First-principles data

monoclinic F3 Ti1 (space group C2/c, monoclinic) by r2SCAN+U shifted to the HSE06 gap → theoretical absorption threshold measured from the band-gap energy 0.33 eV, direct absorption edge (α = 10 μm⁻¹) 3.24 eV, coefficient of direct absorption for 589 nm light 0.00 per μm, theoretical maximum power conversion efficiency of a 0.5 μm thick solar cell from direct absorption 4.7 %
monoclinic Ge1 Hf1 Na2 Se4 (space group P2/m, monoclinic) by r2SCAN shifted to the HSE06 gap → theoretical absorption threshold measured from the band-gap energy 1.03 eV, direct absorption edge (α = 10 μm⁻¹) 2.21 eV, coefficient of direct absorption for 589 nm light 4.3 per μm, theoretical maximum power conversion efficiency of a 0.5 μm thick solar cell from direct absorption 11.3 %
orthorhombic Al1 Ba2 Ce1 S5 (space group Cmc21, orthorhombic) by r2SCAN+rVV10 shifted to the HSE06 gap → theoretical absorption threshold measured from the band-gap energy 0.38 eV, direct absorption edge (α = 10 μm⁻¹) 5.37 eV, coefficient of direct absorption for 589 nm light 0.00 per μm, theoretical maximum power conversion efficiency of a 0.5 μm thick solar cell from direct absorption 4.1 %
trigonal Cl7 Nb3 Te1 (space group P-3m1, trigonal) by r2SCAN+rVV10 shifted to the HSE06 gap → theoretical absorption threshold measured from the band-gap energy 0.02 eV, direct absorption edge (α = 10 μm⁻¹) 1.66 eV, coefficient of direct absorption for 589 nm light 0.24 per μm, theoretical maximum power conversion efficiency of a 0.5 μm thick solar cell from direct absorption 23.6 %
triclinic Ag1 Au1 F8 Pd2 (space group P-1, triclinic) by r2SCAN+rVV10 shifted to the HSE06 gap → theoretical absorption threshold measured from the band-gap energy 0.11 eV, direct absorption edge (α = 10 μm⁻¹) 1.26 eV, theoretical maximum power conversion efficiency of a 0.5 μm thick solar cell from direct absorption 29.3 %
NaZn4AsP2 (space group R-3m) by r2SCAN shifted to the HSE06 gap → theoretical absorption threshold measured from the band-gap energy 0.52 eV, direct absorption edge (α = 10 μm⁻¹) 2.30 eV, coefficient of direct absorption for 589 nm light 1.8 per μm, theoretical maximum power conversion efficiency of a 0.5 μm thick solar cell from direct absorption 16.8 %
orthorhombic F8 Hg1 Li1 Zn2 (space group Cmmm, orthorhombic) by r2SCAN shifted to the HSE06 gap → theoretical absorption threshold measured from the band-gap energy 0.07 eV, direct absorption edge (α = 10 μm⁻¹) 1.77 eV, theoretical maximum power conversion efficiency of a 0.5 μm thick solar cell from direct absorption 28.3 %
rhombohedral Ba1 Ca1 Te2 (space group R-3m, rhombohedral) by r2SCAN+rVV10 shifted to the HSE06 gap → theoretical absorption threshold measured from the band-gap energy 0.79 eV, direct absorption edge (α = 10 μm⁻¹) 3.09 eV, coefficient of direct absorption for 589 nm light 0.00 per μm, theoretical maximum power conversion efficiency of a 0.5 μm thick solar cell from direct absorption 3.6 %
tetragonal Br3 Cs2 I1 Sn1 (space group I4mm, tetragonal) by r2SCAN+rVV10 shifted to the HSE06 gap → theoretical absorption threshold measured from the band-gap energy 0.00 eV, direct absorption edge (α = 10 μm⁻¹) 2.37 eV, coefficient of direct absorption for 589 nm light 9.3 per μm, theoretical maximum power conversion efficiency of a 0.5 μm thick solar cell from direct absorption 31.6 %
monoclinic Cs1 Rb1 Te5 (space group Cm, monoclinic) by r2SCAN+rVV10 shifted to the HSE06 gap → theoretical absorption threshold measured from the band-gap energy 0.34 eV, direct absorption edge (α = 10 μm⁻¹) 1.38 eV, theoretical maximum power conversion efficiency of a 0.5 μm thick solar cell from direct absorption 22.0 %
monoclinic Ag2 Co1 F8 Tl1 (space group P2/m, monoclinic) by r2SCAN+U shifted to the HSE06 gap → theoretical absorption threshold measured from the band-gap energy 0.01 eV, direct absorption edge (α = 10 μm⁻¹) 2.28 eV, coefficient of direct absorption for 589 nm light 0.00 per μm, theoretical maximum power conversion efficiency of a 0.5 μm thick solar cell from direct absorption 16.8 %
TlPuGeO5 (space group P-1) by r2SCAN shifted to the HSE06 gap → theoretical absorption threshold measured from the band-gap energy 0.25 eV, direct absorption edge (α = 10 μm⁻¹) 2.60 eV, coefficient of direct absorption for 589 nm light 2.1 per μm, theoretical maximum power conversion efficiency of a 0.5 μm thick solar cell from direct absorption 18.8 %
monoclinic F10 Hg4 Ni1 (space group C2/m, monoclinic) by r2SCAN+U shifted to the HSE06 gap → theoretical absorption threshold measured from the band-gap energy 0.97 eV, direct absorption edge (α = 10 μm⁻¹) 4.52 eV, coefficient of direct absorption for 589 nm light 0.00 per μm, theoretical maximum power conversion efficiency of a 0.5 μm thick solar cell from direct absorption 3.5 %
CaZrS3 (space group Pnma) by r2SCAN shifted to the HSE06 gap → theoretical absorption threshold measured from the band-gap energy 0.16 eV, direct absorption edge (α = 10 μm⁻¹) 2.54 eV, coefficient of direct absorption for 589 nm light 0.00 per μm, theoretical maximum power conversion efficiency of a 0.5 μm thick solar cell from direct absorption 17.0 %
Cs2Hg2MnCl4 (space group I4/mmm) by r2SCAN+rVV10 shifted to the HSE06 gap → theoretical absorption threshold measured from the band-gap energy 0.42 eV, direct absorption edge (α = 10 μm⁻¹) 3.50 eV, coefficient of direct absorption for 589 nm light 0.00 per μm, theoretical maximum power conversion efficiency of a 0.5 μm thick solar cell from direct absorption 7.6 %
Tl2BaPuCl8 (space group P2/m) by r2SCAN+rVV10 shifted to the HSE06 gap → theoretical absorption threshold measured from the band-gap energy 0.16 eV, direct absorption edge (α = 10 μm⁻¹) 4.88 eV, coefficient of direct absorption for 589 nm light 3.9 per μm, theoretical maximum power conversion efficiency of a 0.5 μm thick solar cell from direct absorption 25.2 %
monoclinic Ag1 In5 Te8 (space group C2, monoclinic) by r2SCAN+rVV10 shifted to the HSE06 gap → theoretical absorption threshold measured from the band-gap energy 0.63 eV, direct absorption edge (α = 10 μm⁻¹) 2.07 eV, coefficient of direct absorption for 589 nm light 11 per μm, theoretical maximum power conversion efficiency of a 0.5 μm thick solar cell from direct absorption 21.3 %
Ag9BS6 (space group P1) by r2SCAN shifted to the HSE06 gap → theoretical absorption threshold measured from the band-gap energy 0.10 eV, direct absorption edge (α = 10 μm⁻¹) 2.48 eV, coefficient of direct absorption for 589 nm light 6.7 per μm, theoretical maximum power conversion efficiency of a 0.5 μm thick solar cell from direct absorption 29.9 %
Ag2AuNpCl8 (space group P-1) by r2SCAN+rVV10 shifted to the HSE06 gap → theoretical absorption threshold measured from the band-gap energy 0.09 eV, direct absorption edge (α = 10 μm⁻¹) 3.18 eV, coefficient of direct absorption for 589 nm light 3.8 per μm, theoretical maximum power conversion efficiency of a 0.5 μm thick solar cell from direct absorption 19.0 %
C16H12BrN3S (space group P-1) by r2SCAN+rVV10 shifted to the HSE06 gap → theoretical absorption threshold measured from the band-gap energy 0.10 eV, direct absorption edge (α = 10 μm⁻¹) 1.83 eV, theoretical maximum power conversion efficiency of a 0.5 μm thick solar cell from direct absorption 21.6 %
Ti4V2O9 (space group Cc) by r2SCAN+U shifted to the HSE06 gap → theoretical absorption threshold measured from the band-gap energy 0.10 eV, direct absorption edge (α = 10 μm⁻¹) 1.69 eV, coefficient of direct absorption for 589 nm light 33 per μm, theoretical maximum power conversion efficiency of a 0.5 μm thick solar cell from direct absorption 27.9 %
Bi(N3)3 (space group P-1) by r2SCAN shifted to the HSE06 gap+SOC → theoretical absorption threshold measured from the band-gap energy 0.23 eV, direct absorption edge (α = 10 μm⁻¹) 3.23 eV, coefficient of direct absorption for 589 nm light 0.00 per μm, theoretical maximum power conversion efficiency of a 0.5 μm thick solar cell from direct absorption 8.2 %
NaLi2Bi3S6 (space group C2/m) by r2SCAN shifted to the HSE06 gap+SOC → theoretical absorption threshold measured from the band-gap energy 0.13 eV, direct absorption edge (α = 10 μm⁻¹) 2.17 eV, coefficient of direct absorption for 589 nm light 7.3 per μm, theoretical maximum power conversion efficiency of a 0.5 μm thick solar cell from direct absorption 28.6 %
Ba2Ti5O9 (space group Pmm2) by r2SCAN+U shifted to the HSE06 gap → theoretical absorption threshold measured from the band-gap energy 0.28 eV, direct absorption edge (α = 10 μm⁻¹) 0.93 eV, coefficient of direct absorption for 589 nm light 23 per μm, theoretical maximum power conversion efficiency of a 0.5 μm thick solar cell from direct absorption 7.2 %
rhombohedral At3 Cs1 Ge1 (space group R3m, rhombohedral) by r2SCAN shifted to the HSE06 gap+SOC → theoretical absorption threshold measured from the band-gap energy 0.04 eV, direct absorption edge (α = 10 μm⁻¹) 1.20 eV, coefficient of direct absorption for 589 nm light 34 per μm, theoretical maximum power conversion efficiency of a 0.5 μm thick solar cell from direct absorption 9.4 %
C4H16I4N2O2Pb (space group P21/c) by r2SCAN+rVV10 shifted to the HSE06 gap → theoretical absorption threshold measured from the band-gap energy 0.04 eV, direct absorption edge (α = 10 μm⁻¹) 3.15 eV, coefficient of direct absorption for 589 nm light 0.00 per μm, theoretical maximum power conversion efficiency of a 0.5 μm thick solar cell from direct absorption 10.4 %
orthorhombic As2 Cs1 Mg1 P1 Zn3 (space group Pmm2, orthorhombic) by r2SCAN shifted to the HSE06 gap → theoretical absorption threshold measured from the band-gap energy 1.04 eV, direct absorption edge (α = 10 μm⁻¹) 2.84 eV, coefficient of direct absorption for 589 nm light 2.0 per μm, theoretical maximum power conversion efficiency of a 0.5 μm thick solar cell from direct absorption 15.0 %
orthorhombic Bi4 S3 Se3 (space group Pmc21, orthorhombic) by r2SCAN+rVV10 shifted to the HSE06 gap → theoretical absorption threshold measured from the band-gap energy 0.23 eV, direct absorption edge (α = 10 μm⁻¹) 2.19 eV, coefficient of direct absorption for 589 nm light 5.8 per μm, theoretical maximum power conversion efficiency of a 0.5 μm thick solar cell from direct absorption 24.0 %
orthorhombic Ag1 Li1 Te3 U1 (space group Cmcm, orthorhombic) by r2SCAN+rVV10 shifted to the HSE06 gap → theoretical absorption threshold measured from the band-gap energy 0.44 eV, direct absorption edge (α = 10 μm⁻¹) 1.83 eV, coefficient of direct absorption for 589 nm light 15 per μm, theoretical maximum power conversion efficiency of a 0.5 μm thick solar cell from direct absorption 20.9 %
orthorhombic Cs2 Gd1 Na1 Sb2 (space group Ibam, orthorhombic) by r2SCAN+rVV10 shifted to the HSE06 gap → theoretical absorption threshold measured from the band-gap energy 0.37 eV, direct absorption edge (α = 10 μm⁻¹) 2.21 eV, coefficient of direct absorption for 589 nm light 1.6 per μm, theoretical maximum power conversion efficiency of a 0.5 μm thick solar cell from direct absorption 19.8 %
NiTiTaO6 (space group P42nm) by r2SCAN+U shifted to the HSE06 gap → theoretical absorption threshold measured from the band-gap energy 0.17 eV, direct absorption edge (α = 10 μm⁻¹) 2.37 eV, coefficient of direct absorption for 589 nm light 0.00 per μm, theoretical maximum power conversion efficiency of a 0.5 μm thick solar cell from direct absorption 16.1 %
monoclinic Ba7 F8 In2 Se6 (space group C2/m, monoclinic) by r2SCAN shifted to the HSE06 gap → theoretical absorption threshold measured from the band-gap energy 0.05 eV, direct absorption edge (α = 10 μm⁻¹) 3.82 eV, coefficient of direct absorption for 589 nm light 0.00 per μm, theoretical maximum power conversion efficiency of a 0.5 μm thick solar cell from direct absorption 16.7 %